Simulation summary

Crystal & Space group & System & experiment & Method & Remark & Result \\
\hline
Tb$_{4}$Co$_{3}$Ga$_{16}$ & No. 123 & - & - & r2SCAN & - & 450 nm reflectance 57 %; 550 nm reflectance 57 %; 633 nm reflectance 58 %; 650 nm reflectance 58 % \\
(101)-oriented Cu$_{3}$Sn(PO$_{4}$)$_{4}$ surface & No. 6 & 2 O termination above O, from the bulk band edges & - & HSE06 & - & E$_{vac}$ − E$_{VBM}$ 8.5 eV \\
HfNi$_{3}$Ga$_{2}$ & No. 194 & - & - & r2SCAN & - & unscreened free-electron (Drude) plasma energy 4.05 eV; minimum unscreened plasma energy over polarizations 2.86 eV; first (lowest) plasmon energy 14.99 eV; solar-weighted absorptance of an optically thick sample 44 %; visible transmittance T$_{vis}$ at a film thickness of 10 nm 27 %; hyperbolic window width 0.00 eV \\
BaPdF4 & I4/mcm & - & - & r2SCAN & - & C11 70.9 GPa; C12 59.6 GPa; C13 51.7 GPa; C33 87.5 GPa; C44 15.5 GPa; C66 24.0 GPa \\
FeVSbO6 & P42nm & - & - & HSE06 & - & calculated E$_{g}$ 3.1 eV \\
Sc$_{6}$TeO$_{12}$ & No. 148 & - & - & PBEsol & - & maximum zone-centre phonon frequency ω$_{max}$ of the modelled cell 730.1 cm^-1 \\
ZnCdSn3O8 & Cm & +1.5% uniaxial strain along [010], other dimensions held & - & HSE06 & - & calculated E$_{g}$ 2.9 eV \\
La$_{4}$PtNi$_{2}$Pd & No. 25 & - & - & PET-OMat-S (machine-learned potential) & - & polycrystalline shear modulus in the Voigt-Reuss-Hill approximation 12.49 GPa; aggregate Young's modulus Y (VRH) 35.17 GPa; maximum zone-centre phonon frequency ω$_{max}$ of the modelled cell 120.7 cm^-1; La$_{4}$PtPd$_{3}$–La$_{4}$PtNi$_{3}$ mixing energy (Pmm2 endmembers as reference) 8.059 meV/atom; VRH Poisson's ratio 0.408; longitudinal acoustic velocity (polycrystalline average) 3.117 km/s \\
BaS$_{3}$O$_{9}$ & No. 4 & valence-band holes & - & r2SCAN + SOC & The holes are so heavy that they may hop rather than move in bands, which the calculation assumes & maximum power factor per unit relaxation time (PF/τ) at room temperature 2.2 ×10¹⁰ W/(m K² s); maximum power factor per unit relaxation time (PF/τ) at 600 K 1.3 ×10¹⁰ W/(m K² s); maximum power factor per unit relaxation time (PF/τ) at 900 K 1.0 ×10¹⁰ W/(m K² s) \\
BaPdCu$_{2}$Ga$_{4}$ & No. 166 & - & - & r2SCAN & - & unscreened free-electron (Drude) plasma energy 5.14 eV; minimum unscreened plasma energy over polarizations 2.17 eV; first (lowest) plasmon energy 12.08 eV; plasmonic quality factor −ε$_{1}$/ε$_{2}$ at 633 nm 0.07; solar-weighted absorptance of an optically thick sample 38 %; visible transmittance T$_{vis}$ at a film thickness of 10 nm 30 % \\
CaPbTeO$_{6}$ & No. 149 & - & - & DD-PBE0 & - & calculated min. direct gap 4.189 eV \\
SrB$_{6}$O$_{10}$ (strontium hexaborate) & No. 4 & - & - & HSE06 & - & calculated E$_{g}$ 8.9 eV \\
In-Hf-Ga-O glass (cation ratio In:Hf:Ga = 75:20:5) & - & - & - & r2SCAN+rVV10 & a learned potential made the glass & mass density ρ$_{m}$ 7.39 g/cc \\
Gd1 H8 Mg2 Mn1 & P-3m1, No. 164 & - & - & r2SCAN shifted to the HSE06 gap & - & ordinary refractive index at 589 nm 2.50; refractive index n in the crystallographic c direction at λ = 589 nm 2.79 \\
Ba$_{2}$CoSbO$_{6}$ & No. 139 & - & - & r2SCAN+U shifted to the HSE06 gap & - & direct absorption onset at α = 1 μm⁻¹ 2.93 eV; calculated energy difference ΔE (absorption onset minus band gap) 0.15 eV; direct absorption onset at α = 10 μm⁻¹ 3.18 eV; direct absorption coefficient at 589 nm 0.00 per μm; ideal PCE at 0.5 μm absorber thickness (direct transitions only) 5.2 % \\
Ca$_{2}$La$_{2}$Rh & No. 123 & - & - & r2SCAN & metallic, and in good metals electrons carry most of the heat & electron thermal conductivity k$_{e}$ at room temperature (WF law) 11 W/(m·K); bulk-to-shear modulus ratio 2.02; longitudinal elastic wave velocity (v$_{l}$) 3.73 km/s; shear-wave speed c$_{s}$ 2.04 km/s; average speed of sound 2.27 km/s; θ$_{Debye}$ 204 K; minimal lattice thermal conductivity (k$_{min}$) 0.39 W/(m·K) \\
ZrI2 & R-3m & - & ZrI2 (α (β-MoTe2 type), P21/m): band gap = 0.1 eV (approximate, electrical) & HSE06 & - & calculated E$_{g}$ 0.8 eV \\
rankinite (tricalcium disilicate) & - & - & - & r2SCAN & - & one-dimensional r.m.s. amplitude of vibration of calcium atoms at 0 K 0.048 Å; one-dimensional r.m.s. amplitude of vibration of silicon atoms at 0 K 0.042 Å; one-dimensional r.m.s. amplitude of vibration of oxygen atoms at 0 K 0.059 Å \\
delafossite CuGaO2 & R-3m & - & - & r2SCAN & - & temperature coefficient of the valence band edge at room temperature (fixed lattice) 0.01 meV/K; fixed-lattice zero-point renormalisation of the valence band edge 104 meV; valence band edge shift at room temperature (fixed lattice) 102 meV \\
Fe3Ni2 & P4/mmm & - & - & r2SCAN & - & mean formation energy of a set of vacancies 1.88 eV \\
In$_{2}$SbAs & No. 187 & at p = 2 GPa & - & PBEsol & - & D(E) averaged from about 0.4 eV below to about 0.4 eV above E$_{F}$ 0.435 states/eV per atom \\
SrNiOS & P4/nmm & - & - & r2SCAN & - & electric field gradient V$_{zz}$ at Sr 9.73 ×10²¹ V/m²; strontium electric field gradient (EFG) asymmetry parameter 0.02; absolute value of eQV_zz/h at the strontium nucleus 71.8 MHz; max. NQR freq. (Sr) 12.0 MHz; electric field gradient V$_{zz}$ at Ni 5.18 ×10²¹ V/m²; nickel electric field gradient (EFG) asymmetry parameter 0.15 \\
Hf4Bi3Te & Pmmn & - & - & r2SCAN+rVV10 & - & average Bader charge of Hf 1.00 e; average Bader charge of Bi -0.96 e; average Bader charge of Te -1.13 e \\
KMo$_{3}$Se$_{3}$ & No. 176 & - & - & r2SCAN & - & CIELAB lightness L* 68; CIELAB a* (+ red, − green) -1; CIELAB b* -4; CIELAB chroma 4 \\
Cu2RhF6 & Pnnm & - & - & r2SCAN & - & root mean square displacement (RMSD) of F along the crystallographic a axis at 298 K 0.137 Å; root mean square displacement (RMSD) of F along the crystallographic b axis at 298 K 0.115 Å; rms vibrational amplitude of fluorine in the c direction at 298 K 0.121 Å \\
HfSiTe & P4/nmm & - & - & r2SCAN+rVV10 & - & exfoliation energy per unit area 27.4 meV/Å^2; exfoliation energy 61 meV/atom; single-layer electronic density of states at the Fermi energy 0.22 per eV per atom; work function of the layer 4.81 eV; monolayer thickness between outermost atomic centers 6.98 Å \\
Li$_{4}$WO$_{5}$ & No. 2 & O$_{\mathrm{i}}$ center & - & r2SCAN with HSE06 band edges & further charges may be stable & unpaired electron number in the q = +3 state 1; unpaired electron number in the q = +1 state 1; unpaired electron number in the q = 0 state 0.00; unpaired electron number in the q = -2 state 0.00 \\
MgHg$_{4}$Te$_{5}$ & No. 82 & - & - & HSE06 & - & total magnetic moment per atom 0.0 μB/atom \\
amorphous Al3O3N & - & C on O's site, mean over sites & - & r2SCAN & the same calculation in HSE06 failed its lab check in oxides; a learned potential made the glass & ε(0/-2) − E$_{v}$ 2.08 eV; ε(+2/-1) − E$_{v}$ 1.47 eV \\
Ga$_{2}$O$_{3}$ glass & - & Fe$_{\mathrm{Ga}}$ center, mean value for the sites sampled & - & HSE06 & this method missed its lab check; a learned potential made the glass; only 1 of 6 sites gave a value & -2 → -1 charge transition level above the valence band top, atoms fixed in the relaxed structure of charge state -2 2.42 eV; vertical trap depth below the conduction band edge for q = -2 → -1 1.45 eV \\
1T-silicon ditelluride & No. 164 & - & - & LDA & - & lowest zone-centre optic mode frequency (negative when imaginary) 84.54 cm^-1 \\
SrMnRhP2 & I-4m2 & - & - & r2SCAN & - & total magnetic moment per atom 0.0 μB/atom \\